With DFT (r2SCAN), we obtain for the (10-14) face of smithsonite (zinc carbonate) (terminated by O over ZnCO) a surface relaxation Δz of the outer O atoms (relative to the slab center, outward positive) of -0.03 Å.